Experiment gives Ta2O5 (phase not stated) at ambient pressure a refractive index of 2.28 (at 400 nm). HSE06+BSE gives B-tantalum pentoxide (P = 3 GPa) a binding energy of the lowest direct exciton of 0.528 eV, an energy of the lowest bright exciton of 4.472 eV and a refractive index at 589 nm with excitons of 2.415.
HSE06+BSE gives CaHfSiGeO7 (space group P1) a binding energy of the lowest direct exciton of 0.687 eV, an energy of the lowest bright exciton of 5.755 eV and a refractive index at 589 nm with excitons of 1.860.
G0W0+BSE predicts that B1 Br1 Cl1 I1 (space group P2_1/m, monoclinic) ((010) plane strained biaxially by -1%) has a binding energy of the lowest direct exciton of 2.540 eV, an energy of the lowest bright exciton of 5.154 eV and a refractive index at 589 nm with excitons of 1.718.
G0W0+BSE gives Br1 Cl2 K1 (space group P6_3/mmc, hexagonal) a binding energy of the lowest direct exciton of 3.078 eV and a refractive index at 589 nm with excitons of 1.645.
HSE06+BSE gives Cl6 Na2 Pb1 Sr1 (space group R3, rhombohedral) (in the unit cell of Na2SrPbBr6) a binding energy of the lowest direct exciton of 1.324 eV, an energy of the lowest bright exciton of 4.110 eV and a refractive index at 589 nm with excitons of 1.903.
HSE06+BSE gives As1 Ga1 S4 (space group I-4, tetragonal) a binding energy of the lowest direct exciton of 0.602 eV, an energy of the lowest bright exciton of 2.935 eV and a refractive index at 589 nm with excitons of 2.604.
HSE06+BSE gives indium tantalate (space group Cmcm, orthorhombic) a binding energy of the lowest direct exciton of 0.535 eV and a refractive index at 589 nm with excitons of 1.963.
HSE06+BSE gives H3 Se2 (space group P1, triclinic) (P = 3 GPa) a binding energy of the lowest direct exciton of 0.754 eV and a refractive index at 589 nm with excitons of 2.675.